Computed values

According to r²SCAN, ThAgAsO (space group #129) has a dE_g/dP of -31.9 meV/GPa, a calculated hydrostatic deformation potential of the gap (dE_g/dlnV) of 3.59 eV, a calculated a<sub>V</sub> (lowest direct gap) of 2.28 eV and a modulus of hydrostatic compression of 112 GPa.